First-principles data

HSE06 gives Co2PdPtNi8 (C2/m) (remark: doubtful) a cell volume V (24 atoms) of 291.5 Å³.